Simulation summary

Crystal & Space group & System & Functional & Remark & Result \\
\hline
monoclinic Sr6SeS5 & #12 & hole-type charge carriers & r2SCAN + spin-orbit coupling & - & maximum power factor per unit relaxation time (PF/τ) at 300 K 8.8 ×10¹⁰ W/(m K² s); maximum power factor per unit relaxation time (PF/τ) at 600 K 27 ×10¹⁰ W/(m K² s); maximum power factor per unit relaxation time (PF/τ) at 900 K 41 ×10¹⁰ W/(m K² s) \\
orthorhombic Zn2InTaN4 & #31 & hole-type charge carriers & r2SCAN + spin-orbit coupling & - & maximum power factor per unit relaxation time (PF/τ) at 300 K 8.5 ×10¹⁰ W/(m K² s); maximum power factor per unit relaxation time (PF/τ) at 600 K 17 ×10¹⁰ W/(m K² s); maximum power factor per unit relaxation time (PF/τ) at 900 K 23 ×10¹⁰ W/(m K² s) \\
tetragonal BaSrCu2Se2F2 & #99 & hole-type charge carriers & HSE06 + spin-orbit coupling & - & maximum power factor per unit relaxation time (PF/τ) at 300 K 8.7 ×10¹⁰ W/(m K² s); maximum power factor per unit relaxation time (PF/τ) at 600 K 24 ×10¹⁰ W/(m K² s); maximum power factor per unit relaxation time (PF/τ) at 900 K 37 ×10¹⁰ W/(m K² s) \\
monoclinic Ba3B6O11F2 & #4 & free carriers (electrons) & HSE06 + spin-orbit coupling & - & maximum power factor per unit relaxation time (PF/τ) at 300 K 3.2 ×10¹⁰ W/(m K² s); maximum power factor per unit relaxation time (PF/τ) at 600 K 7.7 ×10¹⁰ W/(m K² s); maximum power factor per unit relaxation time (PF/τ) at 900 K 11 ×10¹⁰ W/(m K² s) \\
trigonal RbSc(SO4)2 & #164 & hole-type charge carriers & r2SCAN + spin-orbit coupling & - & maximum power factor per unit relaxation time (PF/τ) at 300 K 23 ×10¹⁰ W/(m K² s); maximum power factor per unit relaxation time (PF/τ) at 600 K 25 ×10¹⁰ W/(m K² s); maximum power factor per unit relaxation time (PF/τ) at 900 K 24 ×10¹⁰ W/(m K² s) \\
orthorhombic Sr2BN2F & #62 & free carriers (electrons) & HSE06 + spin-orbit coupling & - & maximum power factor per unit relaxation time (PF/τ) at 300 K 3.5 ×10¹⁰ W/(m K² s); maximum power factor per unit relaxation time (PF/τ) at 600 K 12 ×10¹⁰ W/(m K² s) \\
hexagonal NdPdAs & #194 & hole-type charge carriers & r2SCAN + spin-orbit coupling & The undoped crystal's own electrons and holes change the coefficient by 10 μV/K or more up to 10²⁰ per cm³ at 300 K, up to 10²¹ at 600 K and up to 10²¹ at 900 K, and the second set's often at heavier doping and lower temperature too. Those values, of which some even have their sign reversed, hang on the overlap, and on giving electrons and holes the same relaxation time. r2SCAN can close a real gap. In the DFT code and without spin-orbit coupling, HSE06 gives these bands no gap & maximum power factor per unit relaxation time (PF/τ) at 300 K 0.89 ×10¹⁰ W/(m K² s); maximum power factor per unit relaxation time (PF/τ) at 600 K 2.1 ×10¹⁰ W/(m K² s); maximum power factor per unit relaxation time (PF/τ) at 900 K 2.4 ×10¹⁰ W/(m K² s) \\
monoclinic Bi2WO6 & #12 & free carriers (electrons) & r2SCAN + spin-orbit coupling & - & maximum power factor per unit relaxation time (PF/τ) at 300 K 12 ×10¹⁰ W/(m K² s); maximum power factor per unit relaxation time (PF/τ) at 600 K 19 ×10¹⁰ W/(m K² s); maximum power factor per unit relaxation time (PF/τ) at 900 K 28 ×10¹⁰ W/(m K² s) \\